DFT results

According to PET-OMat-S (machine-learned potential), O2Ti-II has a volume of the conventional unit cell (12 atoms) of 126.2 Å³ and a volume per atom of 10.52 Å³.
According to GGA-PBEsol, AlAs3BiIn3 (#160) has a cell volume (hexagonal axes) of 697.2 Å³ and a number of formula units Z of 3.
According to GGA-PBEsol, wurtzite MgTe (P63mc) has a unit cell volume of 133.7 Å³ and a number of atoms in the cell of 4.
At the GGA-PBEsol level, BaCuGaS3 (#63) shows a volume of the unit cell (Z = 4) of 483.7 Å³.
At the r2SCAN+rVV10 level, MnS2 (#58) shows a cell volume V (Z = 2) of 111.0 Å³ and a volume per atom of 18.50 Å³.
According to r2SCAN meta-GGA, K2MoO7S (#9) has a unit cell volume of 720.7 Å³, a number of atoms in the cell of 44 and a volume per atom of 16.38 Å³.
At the r2SCAN meta-GGA level, LaNiO3 (#74) shows a conventional cell volume (Z = 4) of 222.4 Å³.
At the r2SCAN meta-GGA level, Ge13Nd3Ru4 (#223) shows a volume of the unit cell (40 atoms) of 752.0 Å³.
At the r2SCAN meta-GGA level, GeO8SiZr2 (#44) shows a unit cell volume of 257.5 Å³, a number of atoms in the cell of 24 and a volume per atom of 10.73 Å³.
At the PBE+rVV10L level, Hg2SeTe (#156) shows a unit cell volume of 132.4 Å³, a number of formula units Z of 1 and a volume per atom of 33.10 Å³.
According to r2SCAN meta-GGA, alpha-Co (#194) has a conventional cell volume of 21.24 Å³, a number of atoms in the cell of 2 and a volume per atom of 10.62 Å³.
At the r2SCAN meta-GGA level, B2 GaRu shows a unit-cell volume of 26.95 Å³ and a number of atoms in the cell of 2.
At the GGA-PBEsol level, InN4Sc3 (#25) shows a unit-cell volume of 108.4 Å³, a number of atoms in the cell of 8 and a volume per atom of 13.55 Å³.
At the GGA-PBEsol level, SbAlO2S (P4mm) shows a volume of the conventional unit cell of 72.67 Å³ and a number of atoms in the cell of 5.
At the DFT-LDA level, Ge3S4Sn (#47) shows a volume of the unit cell (8 atoms) of 157.6 Å³.
According to DFT-LDA, chalcopyrite-type N2NaP has a cell volume V (Z = 4) of 168.9 Å³.
According to r2SCAN+rVV10, Li5Ho3(CN2)7 (C2/m) has a unit cell volume of 1460 Å³, a number of formula units Z of 4 and a volume per atom of 12.59 Å³.
At the PET-MAD-S 1.6 (machine-learned potential) level, Cs2In2Bi2S (I4/mmm) shows a volume of the unit cell (Z = 2) of 549.2 Å³.
At the HSE06 hybrid DFT level, Al4AsP3 (#215) shows a unit cell volume of 168.8 Å³, a number of atoms in the cell of 8 and a volume per atom of 21.10 Å³.
According to r2SCAN meta-GGA, Y2CoC (Immm) has a unit cell volume of 164.0 Å³ and a number of formula units Z of 2.
At the r2SCAN meta-GGA level, Li2S4SiSr (#121) shows a unit cell volume of 327.7 Å³ and a number of atoms in the cell of 16.
According to GGA-PBE, S3TeZn4 (#215) has a unit cell volume of 178.5 Å³, a number of formula units Z of 1 and a volume per atom of 22.31 Å³.
At the r2SCAN meta-GGA level, Ta2W2Ti (I4mm) shows a cell volume V (Z = 2) of 167.9 Å³.
At the GFN1-xTB (tight binding) level, BN (#42) shows a conventional cell volume (Z = 4) of 74.28 Å³ and a volume per atom of 9.285 Å³.
At the r2SCAN meta-GGA level, TaTiMoPt (I4/mmm) shows a cell volume V (Z = 4) of 258.7 Å³ and a volume per atom of 16.17 Å³.
According to r2SCAN meta-GGA, MgNi2Sr2 (#71) has a unit-cell volume (10 atoms) of 240.8 Å³ and a volume per atom of 24.08 Å³.
According to r2SCAN+U, lindgrenite (Cu3H2Mo2O10) has a unit cell volume (Z = 2) of 419.2 Å³ and a volume per atom of 12.33 Å³.
According to r2SCAN meta-GGA, B2 AlTi (#221) has a unit-cell volume of 31.89 Å³ and a number of atoms in the cell of 2.
According to GGA-PBEsol, hexagonal B2Mg has a unit cell volume of 28.41 Å³ and a number of formula units Z of 1.
According to r2SCAN+U, CoZrRuO6 (P-31c) has a cell volume V (18 atoms) of 187.6 Å³ and a volume per atom of 10.42 Å³.
According to GGA-PBEsol, AuO2Rh (#194) has a cell volume (Z = 2) of 99.58 Å³.
According to EAM (force field), AlCu5 (#189) has a unit cell volume (Z = 1) of 70.17 Å³.